Computed values

We ran PET-OMAD-S (machine-learned potential) on HfScB₄ (space group P6/mmm) and found that its ΔEf is -0.99 eV/atom.
We ran MACE-MPA-0 (machine-learned potential) on Pt₄P₃N₅ (space group R3) and found that its ΔEf is 0.08 eV/atom.
We ran r2SCAN meta-GGA on NaTlFe₂Se₄ (space group C2) (remark: doubtful: it relaxed to a cell whose proportions differ from the given one's by over 8%) and found that its ΔEf is -0.62 eV/atom.
When C₁₃H₁₂F₃N₅ (space group P-1) is calculated with r2SCAN+rVV10, the ΔEf is -0.21 eV/atom.
When Nb₃Al₄ (space group I4/mmm) is calculated with PET-OMat-S (machine-learned potential), the ΔEf is -0.11 eV/atom.
We ran SevenNet-l3i5 (machine-learned potential) on LaCuO₃ (space group Ama2) and found that its ΔEf is -2.04 eV/atom.
We ran r2SCAN meta-GGA on Ag2OF (space group Imma) and found that its ΔEf is -0.58 eV/atom.
When MgCd4Te5 (space group R3m) is calculated with r2SCAN+rVV10, the ΔEf is -0.62 eV/atom.
We ran r2SCAN meta-GGA on Pb₄Zn₄S₇Se (space group P3m1) and found that its ΔEf is -0.66 eV/atom.
We ran r2SCAN+U on a chemically disordered alloy of SrBaTi₆O₁₃ (space group C2/m) and found that its ΔEf is -3.34 eV/atom.
When CaYIr₄ (space group F-43m) is calculated with r2SCAN meta-GGA, the ΔEf is -0.71 eV/atom.
When Ra₆AgS₅ (space group P2₁/m) is calculated with r2SCAN+rVV10, the ΔEf is -1.89 eV/atom.
When TiVAs (space group P4/nmm) is calculated with MACE-MPA-0 (machine-learned potential), the ΔEf is -0.76 eV/atom.
When C13H8CuN4O6 (space group P-1) is calculated with r2SCAN+rVV10, the ΔEf is -0.28 eV/atom.
When Pb₃Zn₂STe₄ (space group R3m) is calculated with HSE06 hybrid DFT (remark: doubtful: it includes the strain energy of another functional's geometry), the ΔEf is -0.39 eV/atom.
We ran MACE-MPA-0 (machine-learned potential) on Pd4Cu3Ge (space group I4/mmm) and found that its ΔEf is -0.27 eV/atom.
When Zn3N2 (space group C2/m) is calculated with HSE06 hybrid DFT, the ΔEf is 0.10 eV/atom. In experiments on Zn3N2 (cubic D5_3 type, Ia-3), the formation enthalpy is -22.2 kJ/mol, or -0.046 eV/atom (298 K).
When Pt4Cd (space group R-3m) is calculated with DFT-LDA, the ΔEf is -0.06 eV/atom.
When Hf₂InC MAX phase is calculated with r2SCAN meta-GGA, the ΔEf is -0.83 eV/atom.
When Tl₂InTaS₅ (space group P-1) is calculated with r2SCAN meta-GGA, the ΔEf is -0.79 eV/atom.
We ran r2SCAN meta-GGA on In₃AlF₆ (space group Fmmm) and found that its ΔEf is -2.56 eV/atom.
We ran r2SCAN+U on La₂CuPtO₆ (space group P2₁/c) and found that its ΔEf is -2.35 eV/atom.
We ran r2SCAN meta-GGA on Mg₃RhAu₂In₃ (space group P-62m) and found that its ΔEf is -0.47 eV/atom.
We ran r2SCAN meta-GGA on SrMgPt₂Ga₄ (space group Amm2) and found that its ΔEf is -0.67 eV/atom.
When Th₂C (space group P-3m1) is calculated with r2SCAN meta-GGA, the ΔEf is -0.27 eV/atom.
We ran r2SCAN+U on SrMn₃Sb₂O₉ (space group P6₃/mcm) and found that its ΔEf is -1.87 eV/atom.
We ran HSE06 hybrid DFT on IrCo6Ni5 (space group Cmmm) (remark: doubtful: it includes the strain energy of another functional's geometry) and found that its ΔEf is -0.10 eV/atom.
When NbVC (space group P21/m) is calculated with PET-OMat-S (machine-learned potential), the ΔEf is -0.44 eV/atom.
We ran RPA@r2SCAN on Hf₂CN₄ (space group P-3m1) and found that its ΔEf is -1.12 eV/atom.
We ran r2SCAN meta-GGA on Tl₂InPu₃O₁₂ (space group C2) and found that its ΔEf is -2.13 eV/atom.
When BaMg₃₀FeO₃₂ (space group P4/mmm) is calculated with r2SCAN+U, the ΔEf is -2.91 eV/atom.
We ran DFT (PBEsol) on W₂Ag₄CuNi (space group P4/nmm) and found that its ΔEf is 0.73 eV/atom.